Simulation summary

AuInTe$_{2}$ (I$\bar{4}$2m) was studied in HSE06 with spin–orbit coupling, where its S (undoped, 900 K) equals -455 μV/K.
Mg$_{3}$Nb$_{6}$O$_{11}$ (P$\bar{3}$m1) was studied in HSE06 with spin–orbit coupling, where its undoped thermopower at 600 K with ∇T along a equals -86 μV/K, its undoped thermopower at 900 K with ∇T along a equals -32 μV/K, its thermoelectric power of the undoped crystal parallel to the c axis at 600 K equals -779 μV/K and its thermoelectric power of the undoped crystal parallel to the c axis at 900 K equals -578 μV/K.
Within r2SCAN with spin–orbit coupling, Mo$_{3}$S$_{8}$W (P$\bar{6}$m2) (remark: The undoped crystal's own electrons and holes change the coefficient by 10 μV/K or more up to 10¹⁸ per cm³ at 900 K, and the second set's often at heavier doping and lower temperature too. Those values hang on the gap, and on giving electrons and holes the same relaxation time. r2SCAN usually makes a gap too narrow) is found to have a S (undoped, 600 K) of -141 μV/K and a S (undoped, 900 K) of -72 μV/K.
AgBaSb (P6$_{3}$/mmc) was studied in HSE06 with spin–orbit coupling, where its undoped thermopower at 300 K with ∇T along a equals 215 μV/K, its undoped thermopower at 600 K with ∇T along a equals 82 μV/K, its undoped thermopower at 900 K with ∇T along a equals 52 μV/K, its thermoelectric power of the undoped crystal parallel to the c axis at 300 K equals 103 μV/K, its thermoelectric power of the undoped crystal parallel to the c axis at 600 K equals 62 μV/K and its thermoelectric power of the undoped crystal parallel to the c axis at 900 K equals 76 μV/K.
tetragonal BiIO was studied in r2SCAN with spin–orbit coupling, where its undoped thermopower at 900 K with ∇T along a equals -472 μV/K and its thermoelectric power of the undoped crystal parallel to the c axis at 900 K equals 533 μV/K.
Within HSE06 with spin–orbit coupling, Ba2TiSe2S2 (I4/mmm) is found to have a S (undoped, 300 K) of -265 μV/K, a S (undoped, 600 K) of -171 μV/K and a S (undoped, 900 K) of -135 μV/K.
Within HSE06 with spin–orbit coupling, CdGa$_{4}$Sb$_{4}$Se (R3m) is found to have an undoped thermopower at 300 K with ∇T along a of -327 μV/K, an undoped thermopower at 600 K with ∇T along a of -225 μV/K, an undoped thermopower at 900 K with ∇T along a of -205 μV/K, a thermoelectric power of the undoped crystal parallel to the c axis at 300 K of -1071 μV/K, a thermoelectric power of the undoped crystal parallel to the c axis at 600 K of -570 μV/K and a thermoelectric power of the undoped crystal parallel to the c axis at 900 K of -430 μV/K.
Within r2SCAN with spin–orbit coupling, P$_{5}$Y (P2$_{1}$/m) (remark: The undoped crystal's own electrons and holes change the coefficient by 10 μV/K or more up to 10¹⁹ per cm³ at 600 K and up to 10²⁰ at 900 K, and the second set's often at heavier doping and lower temperature too. Those values, of which some even have their sign reversed, hang on the gap, and on giving electrons and holes the same relaxation time. r2SCAN usually makes a gap too narrow. HSE06 gives these bands a gap of 0.70 eV) is found to have an intrinsic Seebeck coefficient along the direction of highest electrical conductivity at 600 K of -124 μV/K, an intrinsic Seebeck coefficient along the direction of highest electrical conductivity at 900 K of -120 μV/K, an intrinsic thermopower along the second most conductive direction at 300 K of -374 μV/K, an intrinsic thermopower along the second most conductive direction at 600 K of -255 μV/K and an intrinsic thermopower along the second most conductive direction at 900 K of -213 μV/K.